First-principles data

Within r2SCAN+rVV10, La4ThSbTe4 (space group I4/m) is found to have a density ρ of 7.07 g/cm³, a formation energy ΔEcp relative to the most competing phases of 22 meV/atom, an atomization energy per atom of 5.28 eV per atom and a Fermi-level density of states of 0.71 per eV per atom.
Within HSE06, Cd₂Zn₂SeS₃ (space group C2, no. 5) is found to have a density ρ of 4.721 g/cm³, an average nearest-neighbor distance of 2.418 Å, a lattice constant a of 12.66 Å, a cell parameter along the b axis of 5.739 Å, a c-axis length of 5.744 Å and a β angle of the conventional unit cell of 116.6 °.
Within r2SCAN, CrW₃C₂N₂ (space group P3m1, no. 156) is found to have a density ρ of 13.95 g/cm³, an average nearest-neighbor distance of 2.125 Å, a lattice constant a of 2.834 Å, a c-axis length of 11.22 Å and a ⟨d⟩ from the W site to its 6 NNs of 2.185 Å.
Within r2SCAN, Mn₃Ga₂Al₂ (space group Cmmm, no. 65) is found to have a density ρ of 5.90 g/cm³, a formation energy ΔEcp relative to the most competing phases of 26 meV/atom, an atomization energy per atom of 3.46 eV per atom and a Fermi-level density of states of 0.36 per eV per atom.